Computed values

Task: estimate the DFT (r2SCAN) result for CrAl₄ (space group I4/m, no. 87) (remark: doubtful: it relaxed to a cell whose proportions differ from the given one's by over 8%).
Answer: unit cell volume (Z = 2) 149.4 Å³

Q: What does r2SCAN+rVV10 give for BiSc₆S₄ (space group Cmcm, no. 63)?
A: The cell volume V (Z = 4) is 857.6 Å³.

Q: What does DFT (PBEsol) give for Lu2HfIr3Co3In3 (space group Imm2) (remark: not the ground state)?
A: The unit cell volume is 390.0 Å³ and the number of formula units Z is 2.

Q: What does DFT (r2SCAN) give for Ta3Nb3CN2 (space group P3m1)?
A: The unit cell volume (9 atoms) is 123.0 Å³.

Q: What does optB88-vdW give for SiSSe (space group P3m1, no. 156)?
A: The unit cell volume is 61.09 Å³, the number of formula units Z is 1 and the volume per atom is 20.36 Å³.

Q: What does DFT (r2SCAN) give for Mn₃Fe₂Si₃ (space group P6₃/mcm, no. 193)?
A: The volume of the conventional unit cell (16 atoms) is 194.7 Å³.

Q: What does hybrid DFT (HSE06) give for Pb₂MgSn₂S₅ (space group R-3m, no. 166)?
A: The unit cell volume (hexagonal axes, 30 atoms) is 719.7 Å³.

Q: What does PBE+U give for Bi3VNbO9 (space group P21)?
A: The unit cell volume (28 atoms) is 386.4 Å³.

Task: estimate the DFT (r2SCAN) result for Ba₃Mn₃O₇ (space group Cc, no. 9).
Answer: unit cell volume 793.5 Å³ and number of atoms in the cell 52

Task: estimate the DFT (r2SCAN) result for Ba₂Fe₃IrAs₄ (space group P4/nmm, no. 129).
Answer: volume of the conventional unit cell (Z = 2) 428.0 Å³

Q: What does r2SCANh give for Y₇GaNb₈O₃₂ (space group P1, no. 1)?
A: The conventional cell volume is 580.8 Å³ and the number of formula units Z is 1.

Q: What does SevenNet-l3i5 (machine-learned potential) give for Sn2ZrTiO6 (space group P4mm)?
A: The volume of the unit cell (10 atoms) is 144.3 Å³.

Task: estimate the DFT-LDA result for SrRh2Se6 (space group P-31m).
Answer: conventional cell volume (Z = 1) 200.4 Å³

Task: estimate the PET-OMat-S (machine-learned potential) result for Mo₃NbCN₂ (space group Imm2, no. 44).
Answer: volume of the conventional unit cell 160.1 Å³, number of formula units Z 2 and volume per atom 11.44 Å³

Q: What does PET-OMat-S (machine-learned potential) give for RuCu₃ (space group C2/m, no. 12)?
A: The volume of the unit cell is 99.93 Å³ and the number of atoms in the cell is 8.

Q: What does DFT (PBEsol) give for Cu3Au-type MnNi₃?
A: The unit cell volume (4 atoms) is 43.23 Å³.